First-principles data

According to PBEsol+DMFT, C1 N2 Nb4 Si1 (Pmm2) has a Sommerfeld coefficient γ of 7.456 mJ/(mol K²).
According to PBEsol+DMFT, Ni1 Te1 Zn1 (F-43m) has a Sommerfeld coefficient γ of 2.220 mJ/(mol K²).
According to r²SCAN, SrCu2Zn5 (Immm) has a formation energy relative to the convex hull of 77 meV/atom, a cohesive energy per atom of 2.25 eV atom⁻¹, a DOS at the Fermi level of 0.41 per eV per atom, an unrenormalised electronic heat capacity coefficient of 7.68 mJ/(mol K²) and a calculated density of 6.51 g/cm^3.
According to PBEsol+DMFT, Co1 Ni1 Pt2 (Pmm2) has a Sommerfeld coefficient γ of 66.60 mJ/(mol K²).
At the r²SCAN level, Ca8 Ga1 Ir2 (C2/m) shows a formation energy relative to the convex hull of 69 meV/atom, a cohesive energy per atom of 3.35 eV atom⁻¹, a DOS at the Fermi level of 0.82 per eV per atom, an unrenormalised electronic heat capacity coefficient of 21.2 mJ/(mol K²), a calculated density of 3.99 g/cm^3 and an E_form (SOC) of -0.265 eV atom⁻¹.
At the r²SCAN level, Co1 Fe2 Pd5 (Pbam) shows a formation energy relative to the convex hull of 36 meV/atom, a cohesive energy per atom of 4.44 eV atom⁻¹, a DOS at the Fermi level of 0.46 per eV per atom, an unrenormalised electronic heat capacity coefficient of 8.72 mJ/(mol K²) and a calculated density of 10.5 g/cm^3.
According to r²SCAN+rVV10, silicon monoselenide (SiSe) (C2) has a formation energy relative to the convex hull of 99 meV/atom, a cohesive energy per atom of 4.04 eV atom⁻¹, a DOS at the Fermi level of 0.03 per eV per atom, an unrenormalised electronic heat capacity coefficient of 0.14 mJ/(mol K²) and a calculated density of 3.39 g/cm^3.
At the PBEsol+DMFT level, Pd1 Pt2 Sb2 (R-3m) (uniaxial strain ∥ [11-20]: -1%) shows a Sommerfeld coefficient γ of 4.230 mJ/(mol K²).
At the r²SCAN level, N3 Sn4 Sr12 (P4/mmm) shows a formation energy relative to the convex hull of 38 meV/atom, a cohesive energy per atom of 3.33 eV atom⁻¹, a DOS at the Fermi level of 0.56 per eV per atom, an unrenormalised electronic heat capacity coefficient of 24.9 mJ/(mol K²), a calculated density of 4.47 g/cm^3 and an E_form (SOC) of -0.754 eV atom⁻¹.
At the r²SCAN level, In1 Mg1 Sn6 (P4/mmm) shows a formation energy relative to the convex hull of 183 meV/atom, a cohesive energy per atom of 2.82 eV atom⁻¹, a DOS at the Fermi level of 0.51 per eV per atom, an unrenormalised electronic heat capacity coefficient of 9.60 mJ/(mol K²), a calculated density of 6.72 g/cm^3 and an E_form (SOC) of 0.139 eV atom⁻¹.
At the r²SCAN level, Hg2 Sr3 (P4/mbm) shows a formation energy relative to the convex hull of 5 meV/atom, a cohesive energy per atom of 1.74 eV atom⁻¹, a DOS at the Fermi level of 0.80 per eV per atom, an unrenormalised electronic heat capacity coefficient of 9.40 mJ/(mol K²), a calculated density of 6.06 g/cm^3 and an E_form (SOC) of -0.529 eV atom⁻¹.
At the r²SCAN level, La2PtAu2 (C2/m) shows a formation energy relative to the convex hull of 28 meV/atom, a cohesive energy per atom of 5.09 eV atom⁻¹, a DOS at the Fermi level of 0.54 per eV per atom, an unrenormalised electronic heat capacity coefficient of 6.30 mJ/(mol K²), a calculated density of 11.36 g/cm^3 and an E_form (SOC) of -1.006 eV atom⁻¹.
According to r²SCAN, Nb1 Sn1 Y1 (P4/nmm) has a formation energy relative to the convex hull of 49 meV/atom, a cohesive energy per atom of 5.15 eV atom⁻¹, a DOS at the Fermi level of 0.40 per eV per atom, an unrenormalised electronic heat capacity coefficient of 2.85 mJ/(mol K²), a calculated density of 6.93 g/cm^3 and an E_form (SOC) of -0.549 eV atom⁻¹.
At the r²SCAN level, In3 Ir1 Ni2 Y3 (P-62m) shows a formation energy relative to the convex hull of 57 meV/atom, a cohesive energy per atom of 4.59 eV atom⁻¹, a DOS at the Fermi level of 0.84 per eV per atom, an unrenormalised electronic heat capacity coefficient of 17.73 mJ/(mol K²), a calculated density of 8.21 g/cm^3 and an E_form (SOC) of -0.589 eV atom⁻¹.
At the PBEsol+DMFT level, Ga2 Ni2 Sn1 (P-3m1) (under biaxial strain of -4.5% in the (0001) plane, other dimensions fixed) shows a Sommerfeld coefficient γ of 2.815 mJ/(mol K²).
At the r²SCAN level, C1 Cu1 Nb2 S2 (P3m1) shows a formation energy relative to the convex hull of 36 meV/atom, a cohesive energy per atom of 5.90 eV atom⁻¹, a DOS at the Fermi level of 0.25 per eV per atom, an unrenormalised electronic heat capacity coefficient of 3.54 mJ/(mol K²) and a calculated density of 6.13 g/cm^3.